{"formula": "ordered Ge₀.₃₇₅Sn₀.₆₂₅", "sg": "P4̄3m", "xc": "PBEsol", "unit-cell volume [Å³]": 240.6, "number of atoms in the cell": 8}
{"formula": "UMo₁₃P₉", "sg": "P6̄m2", "xc": "r²SCAN", "unit cell volume (23 atoms) [Å³]": 336.7}
{"formula": "SnCdZn4O6", "sg": "Cm", "xc": "PBE", "conventional cell volume [Å³]": 334.7, "number of atoms in the cell": 24}
{"formula": "NbNi₂", "sg": "P6/mmm", "xc": "BEEF-vdW", "volume of the conventional unit cell (3 atoms) [Å³]": 39.91}
{"formula": "Be₃Se₂S", "sg": "C2/m", "xc": "LDA", "unit cell volume (24 atoms) [Å³]": 401.4}
{"formula": "TlPbIBr2", "sg": "Cmc21", "xc": "PBEsol", "unit cell volume [Å³]": 709.8, "number of atoms in the cell": 20}
{"formula": "Y₄Pd₂In₅", "sg": "P2/m", "xc": "r²SCAN", "unit cell volume (11 atoms) [Å³]": 268.0, "volume per atom [Å³]": 24.36}
{"formula": "NaSnBr3", "sg": "Cmc21", "xc": "r2SCAN+rVV10", "volume of the conventional unit cell (Z = 4) [Å³]": 631.6, "volume per atom [Å³]": 31.58}
{"formula": "Ni₂Zn₂PAs", "sg": "P4mm", "xc": "SevenNet-l3i5 (machine-learned potential)", "volume of the unit cell (6 atoms) [Å³]": 81.73, "volume per atom [Å³]": 13.62}
{"formula": "Al4NiAg3", "sg": "R-3m", "xc": "EAM (force field)", "remark": "doubtful: it relaxed to a cell whose proportions differ from the given one's by over 8%", "cell volume V (hexagonal axes, 24 atoms) [Å³]": 385.4}
{"formula": "PbZnSe2", "sg": "P3m1", "xc": "PBEsol", "cell volume V (4 atoms) [Å³]": 116.2}
{"formula": "3R-WS₂", "sg": "R3m", "xc": "r2SCAN+D3(BJ)", "unit cell volume (hexagonal axes) [Å³]": 161.6, "number of formula units Z": 3}